We ran HSE06+TS (on r2SCAN+rVV10's structures) on Al2CS (R-3m) (scheme: MBD-FI, parts: layers) and found that its exfoliation energy in HSE06+TS is 29.2 meV/Å².